First-principles data

NpFe2 (space group Fd-3m)
functional: r²SCAN-L
remark: doubtful
unit-cell volume (24 atoms): 332.2 Å³

rhombohedral SrPb2Sb2 (strontium lead antimonide) (space group R-3m)
functional: r²SCAN+rVV10
unit-cell volume (hexagonal axes, Z = 3): 517.2 Å³

tetragonal intermetallic TaNbZn2 (space group P4/mmm)
functional: TPSS
unit-cell volume: 62.39 Å³
number of atoms in the cell: 4

In2O (space group R-3m)
functional: r²SCAN+D3(BJ)
unit-cell volume (hexagonal axes): 357.5 Å³
number of atoms in the cell: 18
volume per atom: 19.86 Å³

BaSbF5 (space group Pbcm)
functional: r²SCAN+rVV10
unit-cell volume: 474.9 Å³
number of atoms in the cell: 28

K6ZnTe4 (space group P63mc)
functional: PET-MAD-S 1.6 (machine-learned potential)
unit-cell volume: 853.6 Å³
number of atoms in the cell: 22

orthorhombic intermetallic RuPt5 (space group Cmmm)
functional: r²SCAN
unit-cell volume (12 atoms): 179.8 Å³

hexagonal Hg3AsS4Cl (space group P6_3mc)
functional: r²SCAN+D4
unit-cell volume (18 atoms): 439.6 Å³
volume per atom: 24.42 Å³

monoclinic Bi2In3SbTe9 (space group Cm)
functional: rVV10
unit-cell volume (30 atoms): 1021 Å³

AgO (space group P21/c)
functional: r²SCAN+U
unit-cell volume: 108.2 Å³
number of atoms in the cell: 8

orthorhombic Ru2Ge3
functional: r²SCAN
unit-cell volume: 607.2 Å³
number of formula units Z: 8

InSb2Te4 (space group R-3m)
functional: r²SCAN+rVV10
unit-cell volume (hexagonal axes): 666.5 Å³
number of formula units Z: 3
volume per atom: 31.74 Å³